DFT results

Calculations on the (011) face of CaYRh<sub>2</sub>Ga (Imm2, orthorhombic) (terminated by Rh over Ca) with DFT (r2SCAN) yield a WF of 2.90 eV.
Calculations on YHfCu<sub>10</sub> (Pmmm, orthorhombic) with DFT (r2SCAN) yield an ε′(633 nm) of -8.7 and an imaginary permittivity ε″ at 633 nm of 12.
Calculations on amorphous Ge<sub>20</sub>Si<sub>14</sub>Te<sub>38.3</sub>S<sub>27.7</sub> with r2SCAN+D3 (remark: a learned potential made the glass) yield an energy of formation per atom of -0.191 eV/atom.
Calculations on Au<sub>2</sub>GaSn<sub>8</sub> (C2/m, monoclinic) with DFT (r2SCAN) yield a spectral width of the indefinite-permittivity range of 0.00 eV and an average imaginary part of the interband relative permittivity (800–2500 nm) of 86.
Calculations on C<sub>9</sub>H<sub>16</sub>BF<sub>4</sub>FeN<sub>5</sub>O<sub>3</sub> (Cc, monoclinic) with r2SCAN+rVV10 yield a formation enthalpy of -0.53 eV/atom.
With BEEF-vdW, we obtain for ScSBr (C2/m, monoclinic) a volume of 30.9 A^3/atom.
Calculations on NaMnF3 (Pnma) with revPBE yield an isotropic shear modulus of 23.8 GPa, an orientation-averaged Young's modulus of 61.9 GPa, a ν<sub>iso</sub> of 0.300, an elastic stiffness c11 of 92.3 GPa, an elastic stiffness c12 of 34.3 GPa and an elastic stiffness c13 of 38.8 GPa.
With hybrid DFT (HSE06), we obtain for Cs<sub>2</sub>As<sub>2</sub>OF<sub>10</sub> (P2<sub>1</sub>/m, monoclinic) a theoretical electronic band gap of 6.77 eV.